Calculated properties

[r2SCAN] AsC₂O₆Rb in C2/c, No. 15: r2SCAN band gap before spin-orbit correction = 5.10 eV
[r2SCAN] GeSi2O6 in P212121: net magnetization = 0.00 μB per atom
[r²SCAN+rVV10 with HSE06 band edges] Hf2TiS6 in C2/m, F on S's site, site 4i at 0.37 0 0.98 (remark: further charges may be stable): PL FWHM (300 K, hole capture, initial charge 0) = 0.33 eV
[r²SCAN+rVV10] SbTe₂Tl in P2₁/c, No. 14: theoretical band gap = 0.38 eV
[r²SCAN+U+rVV10] Fr2LiMoI6 in Fm-3m: electron occupation of the 4d subshell per molybdenum atom = 4.8, centroid of the occupied Mo 4d PDOS (E_VBM = 0) = -2.79 eV, electron occupation of the 5p subshell per iodine atom = 5.5, centroid of the occupied I 5p PDOS (E_VBM = 0) = -1.47 eV
[r2SCAN] CaTh(PO4)2 in P-1: average volume per atom = 12.0 Å^3/atom
[r2SCAN] Gd2AgHg in Fm-3m: absolute local spin moment on Gd including SOC = 7.23 μ_B
[r²SCAN, against HSE06's band edges] Ba₅O₂₁Si₈ in C2/c, No. 15, K incorporated on the Ba sublattice: acceptor level above the VBM = 1.77 eV, ionization energy of the deepest defect level, measured from the nearer band edge = 1.77 eV